Calculated properties

NTa2Zr in P4/nmm, No. 129 was studied in Eliashberg theory (on r2SCAN's linear response, with PBEsol's spin-orbit correction), where its linear specific heat coefficient γel (r2SCAN, incl. any SOC correction) equals 9.22 mJ/(mol K²), its anisotropic Eliashberg Tc (r2SCAN, with any spin-orbit correction) equals 2.1 K, its electron-phonon mass enhancement parameter λ equals 0.54, its superconducting Tc within the isotropic approximation to Eliashberg theory equals 1.7 K, its spread of the SC gap Δ(k) over the FS (r2SCAN, incl. any SOC correction) equals 62 % and its London magnetic penetration depth of the defect-free crystal (r2SCAN plus any SOC correction) equals 58 nm.
Within Eliashberg theory (on r2SCAN's linear response, with PBEsol's spin-orbit correction), ScHf2N2 in Immm is found to have a linear specific heat coefficient γel (r2SCAN, incl. any SOC correction) of 8.63 mJ/(mol K²), an anisotropic Eliashberg Tc (r2SCAN, with any spin-orbit correction) of 4.7 K, an electron-phonon mass enhancement parameter λ of 0.59, a superconducting Tc within the isotropic approximation to Eliashberg theory of 3.7 K, a spread of the SC gap Δ(k) over the FS (r2SCAN, incl. any SOC correction) of 86 % and a London magnetic penetration depth of the defect-free crystal (r2SCAN plus any SOC correction) of 58 nm.
Al3Sc4Zn in Im-3m, No. 229 (spin-orbit: if heavy) was studied in r2SCAN with the coupling to phonons, where its linear specific heat coefficient γel (r2SCAN, incl. any SOC correction) equals 9.38 mJ/(mol K²).
Within r2SCAN with the coupling to phonons, Be2C2Sc in P-3m1, No. 164 (spin-orbit: if heavy) is found to have a linear specific heat coefficient γel (r2SCAN, incl. any SOC correction) of 6.26 mJ/(mol K²).
Within r2SCAN with the coupling to phonons, Al2GaZn2 in I4/mmm, No. 139 (spin-orbit: if heavy) is found to have a linear specific heat coefficient γel (r2SCAN, incl. any SOC correction) of 5.89 mJ/(mol K²).
Within r2SCAN with the coupling to phonons, GaRu2V in Fm-3m, No. 225 (spin-orbit: if heavy) is found to have a linear specific heat coefficient γel (r2SCAN, incl. any SOC correction) of 1.40 mJ/(mol K²).
Within r2SCAN with the coupling to phonons, CaNi6Si4 in P-6m2 is found to have a linear specific heat coefficient γel (r2SCAN, incl. any SOC correction) of 15.60 mJ/(mol K²).
Mo2Si in I4/mcm, No. 140 was studied in r2SCAN with the coupling to phonons, where its linear specific heat coefficient γel (r2SCAN, incl. any SOC correction) equals 7.90 mJ/(mol K²).